Calculated properties

Cu₂GaAlS₄ (No. 82)
functional: DFT (PBE)
volume of the conventional unit cell: 303.7 Å³
number of formula units Z: 2

LaCoGe₂Si (No. 107)
functional: PET-OMat-S (machine-learned potential)
cell volume: 182.8 Å³
number of formula units Z: 2

MnZrO₃ (No. 161)
functional: r2SCAN+U+rVV10
volume of the unit cell (hexagonal axes, Z = 6): 363.6 Å³

KBa₄Nb₃S₁₂ (No. 2)
functional: r2SCAN meta-GGA
conventional cell volume (40 atoms): 1278 Å³

CoNi₃Si₈ (No. 221)
functional: DFT (PBE)
cell volume (Z = 1): 158.3 Å³

Si₃C₅ (No. 215)
functional: DFT-LDA
unit cell volume: 71.16 Å³
number of atoms in the cell: 8
volume per atom: 8.895 Å³

Ba₈LaFe (No. 164)
functional: r2SCAN meta-GGA
unit cell volume: 1179 Å³
number of formula units Z: 2
volume per atom: 58.97 Å³

BaFI (No. 187)
functional: r2SCAN-L
unit cell volume (3 atoms): 89.79 Å³